According to DFT (PBE), RbPbInP2 [P-4m2] has a volume of 37.8 Å³/atom.

According to r2SCAN meta-GGA, ScVNi6 [P63/mmc] (remark: the magnetic order is undecided) has a largest atomic moment of 0.21 μB, a magnetisation of 0.02 T, a size of the spin polarisation at Fermi level of 69 % and a lead of parallel spins over the best other order of 3 meV per magnetic atom.

At the DFT (PBEsol) level, InGaB2N4 [I-4] shows a volume of 8.9 Å³/atom.

At the DD-r2SCANH level, Na2MgSiS4 [I-4] shows a calculated band gap of 5.74 eV.

According to anisotropic Eliashberg theory in PBEsol, Na2PdSb [F-43m] has a superconducting temperature by anisotropic Eliashberg theory of 1.8 K.

At the r2SCAN meta-GGA level, InGa3N4 [I-42m] shows a density of 6.370 g/cm³, a mean distance to the nearest neighbour of 1.979 Å, a lattice constant a of 4.636 Å, a lattice constant c of 9.217 Å and a mean distance from the N site to its 4 nearest neighbours of 2.007 Å.

At the r2SCAN meta-GGA level, MgTiPd2 [Fm-3m] shows a share of sunlight that a flat surface absorbs of 41 %, a plasmonic quality −ε1/ε2 at 633 nm of 0.28, a reflectance at 633 nm of 52 %, a transmittance of daylight through a film 10 nm thick of 30 %, a contrast of the reflectance between polarisations at 633 nm of 0 points and a ratio of the second-greatest to the greatest of the three principal plasma energies of 1.

At the r2SCAN meta-GGA level, Na2CaAu3 [P-3m1] shows a density of 8.51 g/cm³, a cohesive energy of 2.93 eV/atom and a states at Fermi level of 0.225 per eV per atom.